DFT results

crystal	symmetry	method	result	measured
hafnium	P6/mmm, hexagonal	r2SCAN	pressure dependence ∂ν_i/∂P of the highest-frequency vibration 1.2 cm-1/GPa; Grüneisen constant of the highest-frequency vibration 1.20; lowest Grüneisen parameter among modes from 50 cm-1 upward 0.4; volumetric elastic modulus 112 GPa	Hf (hcp, P63/mmc): bulk modulus = 109 GPa (polycrystal, 298 K)
Pd7 Sn3	C2/m, monoclinic	HSE06	volume 16 Å3/atom	-
Ca3Rh6Sn5	Pmmn	r2SCAN	Rh 4d PDOS per atom integrated over occupied states 8.6; band center ε_4d − E_F of occupied Rh states -2.31 eV; Sn 5s PDOS per atom integrated over occupied states 1.5; band center ε_5s − E_F of occupied Sn states -7.79 eV; Sn 5p PDOS per atom integrated over occupied states 2.8; band center ε_5p − E_F of occupied Sn states -3.03 eV	-
C5H6N4O	P21/c, monoclinic	r2SCAN+rVV10 shifted to the HSE06 gap	n(0) 1.84; high-frequency dielectric constant 3.38; RI at 589 nm 1.91; optical anisotropy Δn in the long-wavelength limit 0.458; 589 nm birefringence 0.531; ν_d 15	-
Ba1 Tl2	P63/mmc, hexagonal	HSE06 + SOC	Seebeck coefficient S (undoped, DOS scattering, 300 K) 18 uV/K; Seebeck coefficient S (undoped, DOS scattering, 600 K) 22 uV/K; Seebeck coefficient S (undoped, DOS scattering, 900 K) 22 uV/K	-
Bi2 La1 Nb1 Rh2	Pmn21, orthorhombic	r2SCAN	La 5d PDOS per atom integrated over occupied states 2.3; lanthanum 5d band centre (filled states only, valence band top at zero) -2.07 eV; La 4f PDOS per atom integrated over occupied states 0.2; lanthanum 4f band centre (filled states only, valence band top at zero) -1.81 eV; Nb 4d PDOS per atom integrated over occupied states 4.0; niobium 4d band centre (filled states only, valence band top at zero) -2.31 eV	-
Au1 Pd2 Pt1	R3m, rhombohedral	r2SCAN	Drude plasma energy ħΩ_p 5.49 eV; √⟨v_F²⟩ 4.02 ×10⁵ m/s; electrical resistivity times electron MFP 8.25 ×10⁻¹⁶ Ω m²; minimum plasma frequency 3.76 eV; Drude plasma energy (maximum over directions) 6.18 eV; resistivity × MFP along the best axis 6.54 ×10⁻¹⁶ Ω m²	-
Hf6 In2 Zn1	P-62m, hexagonal	r2SCAN	size of the In NMR quadrupolar coupling C_Q 331 MHz; maximum indium nuclear quadrupole resonance (NQR) frequency 55.1 MHz	-
YCuS2	P21/c	r2SCAN	formation energy from the elements -1.6 eV atom⁻¹	-
Br6 Cs3 Sb1	P42/m, tetragonal	r2SCAN+rVV10	effective mass of electrons in the (001) plane 1.4 m_0; effective mass of electrons along the crystallographic c axis 0.43 m_0	-
Ca3 Na2 O9 Ta2	R32, rhombohedral	r2SCAN	frequency of the highest polar LO mode 827 cm⁻¹	-
Ca3 Mo1 O6	R3, rhombohedral	PBEsol	formation energy from the elements -2.8 eV atom⁻¹	-